Computed values

## K4AuO4 [I4/m]
DFT-r2SCAN results
net moment: 0.11 μB/atom